compound & symmetry & case & theory & surface ionization energy [eV] & experiment \\
\hline
TlSrO2Br & P21/m & (010)-oriented surface, 8.7 Å thick film & HSE03 & 6.3 & - \\
CaMgGe & Pnma & (101) surface, ending in CaGe over Ca, from the bulk band edges & r2SCAN meta-GGA & 2.9 & - \\
beryllium vanadium oxide BeV2O4 & P21/c & (111)-oriented surface & r2SCAN+U & 4.6 & - \\
magnesium cadmium selenide MgCd2Se3 & C2/m & (100)-oriented surface, 11.8 Å thick film & DFT-LDA & 5.2 & - \\
indium aluminum antimonide In3AlSb4 & I-42m & (001)-oriented surface, half a layer of In termination above 2 Sb, from the bulk band edges & HSE06 hybrid DFT & 4.7 & - \\
RbSrCl2Br & P4/mbm & (100) surface, 11.4 Å film & WC & 6.5 & - \\
C7H14Ag2N4S2 & P-1 & (001)-oriented surface, N termination above AgC, from the bulk band edges & HSE06 hybrid DFT & 7.0 & - \\
Ca2MnO4 (dicalcium manganate) & I4/mmm & (110)-oriented surface, half a layer of O termination above Ca2MnO2, from the bulk band edges & r2SCAN+U & 6.3 & - \\
SrCo3P4O14 & P21/c & (100)-oriented surface, O (out of PO) termination above half a layer of Sr, P (out of PO) and O, from the bulk band edges & r2SCAN+U & 6.8 & - \\
MnTe2S6 & C2/m & (10-1) surface, ending in half a plane of S over half a plane of Te, half a plane of S, half a plane of Mn, half a plane of S, half a plane of Te, half a plane of S and S, from the bulk band edges & r2SCAN+rVV10 & 5.2 & - \\
Y6TeO12 & R-3 & (0001)-oriented surface, 3 O termination above 3 O and 3 Y, from the bulk band edges & HSE06 hybrid DFT & 7.2 & - \\
rock-salt barium monoxide & - & (100)-oriented surface & r2SCAN+rVV10 & 3.2 & BaO (Fm-3m): surface ionisation energy 5 eV (photoemission threshold) \\